r2SCAN meta-GGA run on intermetallic Y2Pt2Zn (space group Immm) finished: Y 4d projected DOS at the Fermi level (states/eV per Y atom) = 0.80, Pt 5d projected DOS at the Fermi level (states/eV per Pt atom) = 0.14, Zn 3d projected DOS at the Fermi level (states/eV per Zn atom) = 0.009
GLLB-SC run on beryllium copper gallium selenide BeCuGaSe3 (space group Cc), +1% biaxial strain parallel to (001) finished: conduction-band effective mass = 0.16 m0
HSE06 hybrid DFT run on aluminum nitride AlN, Be incorporated on the Al sublattice adjacent to Ga incorporated on the Al sublattice (remark: shallow levels aren't counted) finished: highest stable charge state q_max = 0 e, lowest stable q = -1 e
r²SCAN+rVV10 run on sodium thallium neptunium sulfide NaTl3Np2S6 (space group C2/m) finished: ⟨q_Bader⟩(Na) = 0.86 e, ⟨q_Bader⟩(Tl) = 0.60 e, ⟨q_Bader⟩(Np) = 2.01 e, ⟨q_Bader⟩(S) = -1.12 e
HSE06 hybrid DFT run on Mg2SiSe4 (space group Pnma), Se on Si's site finished: (-/2-) double acceptor level above the valence band = 1.95 eV, (-/2-) double acceptor level below the conduction band = 1.12 eV, (2-/4-) transition level above the valence band = 2.96 eV, (2-/4-) transition level below the conduction band = 0.11 eV
PBEsol, with HSE06's band energies run on LiSbO3 (space group R-3) finished: relative contribution of acoustic modes to the resistivity of holes, to the nearest 5% = 10 %, momentum scattering time of holes = 4 fs, hole mobility parallel to the c axis of a uniaxial crystal = 2 cm²/(V s), hole mobility μ_h along the most favorable axis, calculated with full matrix elements = 2 cm²/(V s), magnitude of the Seebeck coefficient at a hole concentration of 10¹⁸ cm⁻³ in that model = 760 uV/K, m*_DOS,h (HSE06 bands) = 14.81 m0
r²SCAN+rVV10 run on cesium iron titanium selenide CsFeTiSe3 (space group P2_1/m) finished: Fe 3d projected DOS at the Fermi level (states/eV per Fe atom) = 0.53, Ti 3d projected DOS at the Fermi level (states/eV per Ti atom) = 0.79, Se 4p projected DOS at the Fermi level (states/eV per Se atom) = 0.058
r2SCAN meta-GGA run on intermetallic Rh2Al9 (space group P2_1/c) finished: electric field gradient (EFG) V_zz at rhodium nuclei = 1.94 ×10²¹ V/m², η_Q(Rh) = 0.72
PET-OMAD-S (machine-learned potential) run on beryllium zinc sulfide Be2Zn5S7 (space group R3m) (remark: without LO-TO splitting) finished: highest optical phonon frequency at Γ = 607 1/cm
r²SCAN+U+rVV10 run on nickel manganese oxide NiMn2O6 (space group C2/m) finished: bulk modulus = 80 GPa
r2SCAN meta-GGA run on tin bismuth oxide SnBi2O6 (space group P-31m), pressure: 7.5 GPa finished: average volume per atom = 13.2 Å3/atom
r2SCAN meta-GGA run on ordered YIr2Ge0.5Si1.5 (space group P-4m2) finished: bulk modulus = 190 GPa
r2SCAN meta-GGA run on Ca4RhPd2 (space group R-3m) finished: DOS(E_F) = 0.31 per eV per atom
SCAN run on intermetallic Cu2IrAl3 (space group P4/mmm) (remark: doubtful: it includes the strain energy of another functional's geometry) finished: formation energy = -0.60 eV atom⁻¹
MS2 run on magnesium lanthanum cobalt oxide MgLa2CoO6 (space group R-3) finished: computed energy band gap = 0.00 eV
HSE06 hybrid DFT run on orthorhombic MoF6 finished: computed energy band gap = 5.85 eV
sX-LDA run on CaZrPI (space group R3m) finished: average Fermi velocity = 1.595 10⁵ m/s
r2SCAN meta-GGA run on intermetallic PdPt4Zn5 (space group P4/mmm) finished: electric field gradient (EFG) V_zz at palladium nuclei = 7.18 ×10²¹ V/m², η_Q(Pd) = 0.00, size of the Pd NMR quadrupolar coupling C_Q = 115 MHz, highest ν_NQR(Pd) = 34.4 MHz
r²SCAN + SOC run on BiGaTeO6 (space group P-31c) finished: valence-band spin splitting = 0.00 meV, linear-in-k valence-band spin-splitting parameter = 0.00 eV Å, spin splitting of the conduction band = 0.00 meV, SOC-induced spin-splitting parameter α (conduction band) = 0.00 eV Å
r²SCAN+rVV10 run on Pna21 CdP2(110) on P63/mmc MoSe2(0001) finished: work of separation = 0.373 J m-2, minimum distance across the interface d_min = 2.91 Å, dipole-induced potential shift at the interface = 0.115 eV
r²SCAN+rVV10 run on amorphous Si62B26Li12 oxide (remark: a learned potential made the glass) finished: harmonic c_V at 500 K = 1.07 J/(g K), harmonic c_V at 600 K = 1.14 J/(g K)
r²SCAN+rVV10 run on ordered W0.5Mo0.5SeS (space group P-6m2) finished: shear modulus of elasticity = 38.9 GPa, elastic modulus = 94.5 GPa, Poisson ratio (ν) = 0.21, density = 7.19 g/cm^3, K = 39.8 GPa, A^U = 5.1
r²SCAN+rVV10 run on 1T-PtTe2(0001)/orthorhombic Pb3O4(110) interface finished: minimum distance across the interface d_min = 3.11 Å, dipole-induced potential shift at the interface = 0.203 eV
r2SCAN meta-GGA run on palladium mercury hydride Pd3HgH (space group Pm-3m) finished: Pd 4d projected DOS at the Fermi level (states/eV per Pd atom) = 0.74, Hg 5d projected DOS at the Fermi level (states/eV per Hg atom) = 0.051, H 1s projected DOS at the Fermi level (states/eV per H atom) = 0.10
r2SCAN meta-GGA run on intermetallic Mg4PdIn (space group I4/mcm) finished: L* (CIELAB colour) = 92, colour parameter a* = -1, colour coordinate b* = 6, CIELAB chroma C* = 6
r2SCAN meta-GGA run on intermetallic RhAu8 (space group I4/mmm), (411) surface plane finished: surface energy = 1.06 J m-2
r2SCAN meta-GGA run on α-RuP4, (111) surface plane, P-terminated, with 2 P, P and 2 Ru beneath, from the bulk band edges finished: E_vac − E_CBM = 4.36 eV
HSE06 hybrid DFT run on TbBi (space group Fm-3m) finished: intrinsic Seebeck coefficient at 300 K with DOS scattering = -1 uV/K, intrinsic Seebeck coefficient at 600 K with DOS scattering = -1 uV/K, intrinsic Seebeck coefficient at 900 K with DOS scattering = -1 uV/K
r2SCAN meta-GGA run on intermetallic NbCrAl (space group Amm2) finished: DOS(E_F) = 0.46 per eV per atom
r2SCAN meta-GGA run on rubidium strontium zinc fluoride Rb3SrZn2F9 (space group P-3m1) finished: m_h (∥ ab) = 2.5 m0, hole effective mass along the c axis = 2.6 m0
r2SCAN meta-GGA run on ordered Ge0.25Si0.75 (space group P3m1) finished: computed energy band gap = 0.60 eV
r2SCAN meta-GGA run on manganese titanium fluoride MnTi2F9 (space group P-3m1) (remark: the magnetic order is undecided) finished: net magnetic moment μ = 0.50 μB per atom